DFT results

lead zinc fluoride (Pb4ZnF10) [Fmm2, orthorhombic] was studied in DFT-r2SCAN, where its formation energy equals -2.56 eV/atom.
Within DFT-r2SCAN, lithium palladium germanide (Li2PdGe2) [I41/amd, tetragonal] is found to have a formation energy of -0.43 eV/atom.